DFT results

| Formula | Symmetry | System | Functional | Remark | Result |
|---|---|---|---|---|---|
| Al5PAs3Sb | Imm2 | - | GGA-PBEsol | - | lowest optical-branch frequency at the BZ center (negative for an imaginary mode) 57.95 1/cm |
| sapphire (alumina) | - | vacancy-Zn pair (V_{Al}–Zn_{Al}) | r²SCAN | Zn_Al–v_Al(0) can rearrange into a lower defect; Zn_Al–v_Al can rearrange into a lower defect; the host may rearrange around v_Al(+1); v_Al can rearrange into a lower defect | pair binding energy (Zn_{Al}^{-} + V_{Al}^{+} ⇌ (Zn_{Al}-V_{Al})^{0}, isolated defects minus complex) 0.82 eV |